DFT results

With r²SCAN, we obtain for samsonite (Ag<sub>4</sub>MnSb<sub>2</sub>S<sub>6</sub>) a magnitude of C<sub>Q</sub>(Sb) of 321 MHz and a highest pure quadrupole resonance frequency of antimony of 95.6 MHz. Calculations on LaIrGeO in P4/nmm with r²SCAN yield a magnitude of C<sub>Q</sub>(Ge) of 15.9 MHz, a highest pure quadrupole resonance frequency of germanium of 2.65 MHz, a zz component of the O electric-field-gradient tensor in its principal axis system of 0.52 ×10²¹ V/m², a η<sub>Q</sub>(O) of 0.00, a magnitude of C<sub>Q</sub>(O) of 0.322 MHz and a highest pure quadrupole resonance frequency of oxygen of 0.097 MHz. Calculations on the lanthanum manganese silicide LaMn<sub>2</sub>Si<sub>3</sub> in Cmcm with r²SCAN yield a magnitude of C<sub>Q</sub>(Mn) of 34.0 MHz and a highest pure quadrupole resonance frequency of manganese of 9.82 MHz. With r²SCAN, we obtain for Sr5Co2N4 in P4/ncc a magnitude of C<sub>Q</sub>(N) of 1.02 MHz and a highest pure quadrupole resonance frequency of nitrogen of 0.906 MHz. With r²SCAN, we obtain for the La-Ru-Zn compound La<sub>6</sub>Ru<sub>2</sub>Zn in C2/m a magnitude of C<sub>Q</sub>(Zn) of 4.48 MHz and a highest pure quadrupole resonance frequency of zinc of 1.25 MHz. Calculations on the calcium manganese palladium germanide Ca<sub>2</sub>MnPd<sub>3</sub>Ge<sub>4</sub> in P-4m2 with r²SCAN yield a magnitude of C<sub>Q</sub>(Mn) of 10.7 MHz and a highest pure quadrupole resonance frequency of manganese of 3.20 MHz. Calculations on the zinc beryllium tungsten nitride Zn<sub>2</sub>BeWN<sub>4</sub> in Pmn2<sub>1</sub> with r²SCAN yield a magnitude of C<sub>Q</sub>(Be) of 0.121 MHz, a highest pure quadrupole resonance frequency of beryllium of 0.065 MHz, a zz component of the W electric-field-gradient tensor in its principal axis system of -14.1 ×10²¹ V/m² and a η<sub>Q</sub>(W) of 0.96. With r²SCAN, we obtain for RbNbB<sub>2</sub>O<sub>6</sub> in Pmn2<sub>1</sub> a magnitude of C<sub>Q</sub>(Nb) of 17.1 MHz, a highest pure quadrupole resonance frequency of niobium of 2.74 MHz, a zz component of the B electric-field-gradient tensor in its principal axis system of 2.58 ×10²¹ V/m², a η<sub>Q</sub>(B) of 0.25, a magnitude of C<sub>Q</sub>(B) of 2.53 MHz and a highest pure quadrupole resonance frequency of boron of 1.28 MHz.